Calculations on the (001) surface plane of trirutile Ta2CuO6 (terminated by a half-occupied layer of CuO2 over TaO2) with r2SCAN meta-GGA yield an outer atoms move out from slab middle (Cu) of -0.36 Å and an outer atoms move out from slab middle (O) of 0.13 Å.
With r2SCAN meta-GGA, we obtain for the (110) surface plane of cubic ScF3 (terminated by a half-occupied layer of F over ScF) an outer atoms move out from slab middle (F) of 0.33 Å.
Calculations on the (010) surface plane of Al24Pt9Er4 [P-1, triclinic] (terminated by Al over PtAl) with r2SCAN meta-GGA yield an outer atoms move out from slab middle (Al) of -0.34 Å.
With r2SCAN+U+rVV10, we obtain for the (110) surface plane of CoCs3Cl5 [I4/mcm, tetragonal] (terminated by a half-occupied layer of Cs2Cl2 over Cs) an outer atoms move out from slab middle (Cl) of 0.09 Å and an outer atoms move out from slab middle (Cs) of -0.28 Å.
Calculations on the (010) surface of NiV2Te2O10 [P-1] (ending in Te over O) with r2SCAN+U yield an outer atoms move out from slab middle (Te) of -0.55 Å.
With r2SCAN meta-GGA, we obtain for the (001) surface plane of Cu3BiSe4 [I-42m, tetragonal] (terminated by a half-occupied layer of Cu over 2 Se) an outer atoms move out from slab middle (Cu) of -1.24 Å.
Calculations on the (001) surface plane of β-ZrSi (terminated by ZrSi over ZrSi) with r2SCAN meta-GGA yield an outer atoms move out from slab middle (Zr) of -0.14 Å and an outer atoms move out from slab middle (Si) of 0.07 Å.
Calculations on the (0001) surface plane of ScBiTeO6 [P-31c, trigonal] (terminated by a half-occupied layer of Bi over 3 O) with r2SCAN meta-GGA yield an outer atoms move out from slab middle (Bi) of -0.47 Å.
Calculations on the (114) surface of Cu3Si [I4/mmm] (ending in Cu3Si over Cu3Si) with r2SCAN meta-GGA yield an outer atoms move out from slab middle (Si) of 0.05 Å and an outer atoms move out from slab middle (Cu) of 0.00 Å.
Calculations on the (120) surface of Gd2IrO6 [P212121] (ending in half a plane of O over half a plane of O, O, IrO, O, Gd2IrO7 and Gd) with r2SCAN meta-GGA yield an outer atoms move out from slab middle (O) of 0.01 Å.
With r2SCAN+rVV10, we obtain for the (110) surface plane of Hg3MgS4 [P-43m, cubic] (terminated by a half-occupied layer of Hg2S2 over MgHgS2) an outer atoms move out from slab middle (S) of 0.26 Å and an outer atoms move out from slab middle (Hg) of -0.71 Å.
With r2SCAN meta-GGA, we obtain for the (021) surface plane of LaBaSi2 [Cmcm, orthorhombic] (terminated by La over Si) an outer atoms move out from slab middle (La) of -0.07 Å.
With r2SCAN meta-GGA, we obtain for the (10-10) surface plane of Zr5Si3N [P63/mcm, hexagonal] (terminated by Si over Zr) an outer atoms move out from slab middle (Si) of -0.05 Å.
Calculations on the (10-12) surface of CaCu2S2 [P-3m1] (ending in S over Cu) with r2SCAN meta-GGA yield an outer atoms move out from slab middle (S) of 0.03 Å.
With r2SCAN meta-GGA, we obtain for the (10-1) surface plane of Zr5ScN6 [C2/m, monoclinic] (terminated by Zr5ScN6 over Zr5ScN6) an outer atoms move out from slab middle (N) of 0.03 Å, an outer atoms move out from slab middle (Zr) of -0.12 Å and an outer atoms move out from slab middle (Sc) of -0.07 Å.
With r2SCAN meta-GGA, we obtain for the (10-3) surface plane of Rh2Ca13 [P-1, triclinic] (terminated by Ca (out of Rh2Ca13) over Ca12Rh2 (out of Rh2Ca13) and Rh2Ca13) an outer atoms move out from slab middle (Ca) of -0.05 Å.
With r2SCAN meta-GGA, we obtain for the (001) surface plane of Sn2AuSr [Cmcm, orthorhombic] (terminated by Sn2AuSr over Sn2AuSr) an outer atoms move out from slab middle (Sr) of -0.15 Å and an outer atoms move out from slab middle (Au) of -0.27 Å.
With r2SCAN meta-GGA, we obtain for the (010) surface plane of W2C [Pnnm, orthorhombic] (terminated by W over C) an outer atoms move out from slab middle (W) of -0.25 Å.
Calculations on the (010) surface plane of VTiO4 [Cm, monoclinic] (terminated by VTiO4 over VTiO4) with r2SCAN+U yield an outer atoms move out from slab middle (V) of -0.19 Å and an outer atoms move out from slab middle (Ti) of -0.15 Å.
With r2SCAN meta-GGA, we obtain for the (0001) surface plane of Nb4NiS8 [P63/mmc, hexagonal] (terminated by a half-occupied layer of Ni over 4 S) an outer atoms move out from slab middle (Ni) of -0.41 Å.
Calculations on the (001) surface plane of InSc6S4 [Cmcm, orthorhombic] (terminated by a half-occupied layer of Sc over S) with r2SCAN meta-GGA yield an outer atoms move out from slab middle (Sc) of -0.31 Å.
Calculations on the (010) surface plane of RhZr [Cmcm, orthorhombic] (terminated by Zr over Rh) with r2SCAN meta-GGA yield an outer atoms move out from slab middle (Zr) of -0.16 Å.
With r2SCAN meta-GGA, we obtain for the (101) surface of LaZnSbO [P4/nmm] (ending in La over ZnO) an outer atoms move out from slab middle (La) of -0.30 Å.
With r2SCAN meta-GGA, we obtain for the (0001) surface plane of Sc3AsP2 [P-3m1, trigonal] (terminated by a half-occupied layer of As over Sc) an outer atoms move out from slab middle (As) of -0.04 Å.
Calculations on the (011) surface plane of RhScZnO4 [Imma, orthorhombic] (terminated by a half-occupied layer of Sc over Zn) with r2SCAN meta-GGA yield an outer atoms move out from slab middle (Sc) of -0.30 Å.
Calculations on the (010) surface plane of LaAsS3 [Pna21, orthorhombic] (terminated by S over 2 S) with r2SCAN meta-GGA yield an outer atoms move out from slab middle (S) of -0.14 Å.
Calculations on the (010) surface plane of C-type FeP3O9 (terminated by FeO over O) with r2SCAN+U yield an outer atoms move out from slab middle (O) of 0.17 Å and an outer atoms move out from slab middle (Fe) of -0.67 Å.
With r2SCAN meta-GGA, we obtain for the (100) surface plane of Rh4Mg4Ca5 [I4/m, tetragonal] (terminated by a half-occupied layer of Ca over Rh) an outer atoms move out from slab middle (Ca) of 0.07 Å.
Calculations on the (11-20) surface plane of WMn3O6 [R-3, rhombohedral] (terminated by a half-occupied layer of Mn over 2 O) with r2SCAN+U yield an outer atoms move out from slab middle (Mn) of -0.52 Å.
Calculations on the (111) surface plane of Ti6BaO13 [P-1, triclinic] (terminated by O over 2 O and Ti) with r2SCAN meta-GGA yield an outer atoms move out from slab middle (O) of 0.02 Å.
Calculations on the (111) surface plane of YB6 [Pm-3m, cubic] (terminated by 3 B over Y) with r2SCAN meta-GGA yield an outer atoms move out from slab middle (B) of -0.12 Å.
With r2SCAN+rVV10, we obtain for the (001) surface plane of SnLa6P4 [Cmcm, orthorhombic] (terminated by a half-occupied layer of LaSn over La) an outer atoms move out from slab middle (La) of -0.06 Å and an outer atoms move out from slab middle (Sn) of -0.52 Å.